Compound & Symmetry & Case & Functional & Result \\
\hline
tetragonal MgNi5As4 (magnesium nickel arsenide) & P42mc & - & PET-MAD, harmonic, at constant volume, on a structure that the potential relaxed and DFT didn't & harmonic vibrational heat capacity at T = 298 K using a machine-learning force field (MLFF) 233 J/(mol K) \\
monoclinic Zn2WO4 (zinc tungsten oxide) & C2/c & - & r2SCAN+U & constant-volume heat capacity at 50 K 34.3 J/(mol K); constant-volume heat capacity at 100 K 71.4 J/(mol K); constant-volume heat capacity at 200 K 114.8 J/(mol K); constant-volume heat capacity at 298 K 137.2 J/(mol K); constant-volume heat capacity at 600 K 162.4 J/(mol K); constant-volume heat capacity at 1000 K 170.1 J/(mol K) \\
monoclinic Sr2CaAl2P4 (strontium calcium aluminum phosphide) & C2/m & - & r²SCAN & S_vib(50 K) 21.6 J/(mol K); S_vib(100 K) 76.5 J/(mol K); S_vib(200 K) 180.0 J/(mol K); S_vib(298 K) 256.5 J/(mol K); S_vib(600 K) 405.0 J/(mol K); S_vib(1000 K) 517.5 J/(mol K) \\
hexagonal Y3IrAl3SnSi & P-6 & - & r²SCAN & distance to the convex hull 35 meV/atom; E_coh per atom 5.13 eV atom⁻¹; density of states at the Fermi level 0.24 per eV per atom; γ_band 5.13 mJ/(mol K²); density ρ 6.18 g/cm³; ΔHf (incl. SOC) -0.885 eV atom⁻¹ \\
monoclinic Cu2MoO5 (copper molybdenum oxide) & C2/m & - & harmonic phonons (r2SCAN+U, with PBEsol+U's Born charges) & ω_upper/ω_lower of the lowest-lying phonon gap (r2SCAN+U, 1 if none) 1.11; r2SCAN+U ZPE 66.5 meV/atom; vibrational entropy at 298 K (r2SCAN+U) 178.4 J/(mol K); phonon heat capacity at 298 K in the harmonic approximation (r2SCAN+U) 152.0 J/(mol K) \\
KSr4(BO3)3 & Ama2 & - & r²SCAN & constant-volume heat capacity at 50 K 63 J/(mol K); constant-volume heat capacity at 100 K 158 J/(mol K); constant-volume heat capacity at 200 K 252 J/(mol K); constant-volume heat capacity at 298 K 299 J/(mol K); constant-volume heat capacity at 600 K 372 J/(mol K); constant-volume heat capacity at 1000 K 403 J/(mol K) \\
(110) tetragonal Co-Pt-Al compound Co4PtAl5 surface & P4/mmm & thickness t = 5.9 Å & PBEsol+DMFT & γel 40.30 mJ/(mol K²) \\
hexagonal V2InC (vanadium indium carbide) & P63/mmc & - & PBEsol+DMFT & γel 6.968 mJ/(mol K²) \\
ScTi2N3 & P-3m1 & element: Ti & a learned potential, harmonic, on a structure that the potential relaxed and DFT didn't & first phononic band gap edge ratio from a machine-learned interatomic potential (upper/lower, 1 when there is no gap) 1.16; EZP (ML potential) 76.9 meV/atom; harmonic lattice entropy at 298 K from ML force field phonons 82.8 J/(mol K); titanium phonon band centre from a machine-learned interatomic potential 274 cm⁻¹; MLIP-predicted per-axis RMS thermal displacement of Ti atoms at 298 K 0.054 Å \\
Ca2Ru3O10 & C2/m & - & PBEsol+DMFT & γel 32.67 mJ/(mol K²) \\
Ba2HI2F & P-4m2 & - & r2SCAN+rVV10 & S_vib(50 K) 43.2 J/(mol K); S_vib(100 K) 102.6 J/(mol K); S_vib(200 K) 179.4 J/(mol K); S_vib(298 K) 229.2 J/(mol K); S_vib(600 K) 325.2 J/(mol K); S_vib(1000 K) 399.6 J/(mol K) \\
hexagonal Hf6InSb2 (hafnium indium antimonide) & P-62m & - & r²SCAN & distance to the convex hull 49 meV/atom; E_coh per atom 5.47 eV atom⁻¹; density of states at the Fermi level 0.30 per eV per atom; γ_band 6.39 mJ/(mol K²); density ρ 11.99 g/cm³; ΔHf (incl. SOC) -0.395 eV atom⁻¹ \\